Task: estimate the PBE result for tetragonal BaPr$_{2}$PdO$_{5}$ (P4/mbm, No. 127).
Answer: unit-cell volume (Z = 2) 281.7 Å³

Task: estimate the r²SCAN result for orthorhombic SrAg$_{2}$GeSe$_{4}$ (I222, No. 23).
Answer: unit-cell volume (16 atoms) 412.3 Å³ and volume per atom 25.77 Å³